| crystal | space group | functional | unit-cell volume (Z = 4) [Å³] | volume per atom [Å³] |
|---|---|---|---|---|
| PbPtS | P2_13 | DFT (r2SCAN) | 246.5 | 20.54 |